Calculated properties

GeSi3 (space group P3m1)
functional: PET-OMat-S (machine-learned potential)
unit cell volume: 84.59 Å³
number of formula units Z: 1

Ta2AuAl (space group Pmmm)
functional: r2SCAN meta-GGA
unit cell volume: 67.56 Å³
number of formula units Z: 1

In2BAsSb2 (space group P3m1)
functional: DFT (PBE)
unit cell volume: 167.7 Å³
number of atoms in the cell: 6

tetragonal BiOCl (space group P4/nmm)
functional: r2SCAN+D3(BJ)
unit cell volume (Z = 2): 111.5 Å³
volume per atom: 18.59 Å³

AgCuBr2 (space group Cm)
functional: r2SCAN+rVV10
unit cell volume: 204.3 Å³
number of formula units Z: 2

PtNiSi4 (space group R-3m)
functional: PET-OMAD-S (machine-learned potential)
unit cell volume (hexagonal axes): 261.7 Å³
number of formula units Z: 3

BiTeI (bismuth telluroiodide) (space group P3m1)
functional: PET-MAD-S 1.6+D3(BJ) (machine-learned potential)
unit cell volume (3 atoms): 113.8 Å³
volume per atom: 37.92 Å³

ScGa5N6 (space group Cm)
functional: DFT (PBEsol)
unit cell volume (Z = 2): 283.9 Å³

Ta3In (space group Pm-3n)
functional: optB86b-vdW
unit cell volume (8 atoms): 147.7 Å³

UO (uranium monoxide) (space group Fm-3m)
functional: DFT-LDA
unit cell volume (Z = 4): 108.1 Å³
volume per atom: 13.51 Å³

Nb2O5 (niobium pentoxide) (space group I4/mmm)
functional: PET-MAD-S 1.6 (machine-learned potential)
unit cell volume (Z = 2): 263.2 Å³

SnHgSe2 (space group P63mc)
functional: rVV10
unit cell volume: 258.2 Å³
number of atoms in the cell: 8